Calculated properties

intermetallic Y₈RuZn₂ [C2/m]
functional: r²SCAN
calculated bandgap: 0.00 eV

intermetallic Sc₂TaAg [P4/mmm]
functional: r²SCAN
formation energy: -0.04 eV/atom

Ba7Zr(BO3)6 [R-3]
functional: r²SCAN
cv at 298 K: 0.397 J g⁻¹ K⁻¹

TlLiNaKF₆ [P2₁]
functional: HSE
calculated minimum direct band gap: 5.51 eV
calculated Eg (with SOC): 5.49 eV

Ga₅InSb₃As₃ [P3m1]
functional: PET-MAD-S 1.6 (machine-learned potential)
shear modulus (VRH average): 32.07 GPa
E_VRH: 80.47 GPa
C11: 100.1 GPa
C12: 36.36 GPa
C13: 24.34 GPa
C33: 122.0 GPa

Hf3Co2Au3 [P-62m]
functional: HSE
calculated bandgap: 0.00 eV

Zn4SeS3 [I-42m]
functional: HSE
minimum vertical separation between the two lowest conduction bands near the CBM (HSE06, up to 5 eV): 1.06 eV

barium gold tin phosphide (Ba₂Au₂SnP) [P6̄m2]
functional: r²SCAN
bulk modulus B0: 54 GPa